DFT results

| Crystal | Symmetry | Method | Spectral reflectance R(λ) at 450 nm [%] | Spectral reflectance R(λ) at 550 nm [%] | Spectral reflectance R(λ) at 633 nm [%] | Spectral reflectance R(λ) at 650 nm [%] |
|---|---|---|---|---|---|---|
| Y₄Pd₂Cu | #166 | DFT (r2SCAN) | 35 | 46 | 54 | 57 |
| Cu2AsTe4 | P-42m | r²SCAN+rVV10 | 32 | 38 | 40 | 40 |
| YbIn | #221 | DFT (r2SCAN) | 66 | 57 | 50 | 49 |
| La₂ScZrPt₂ | #72 | DFT (r2SCAN) | 47 | 55 | 55 | 55 |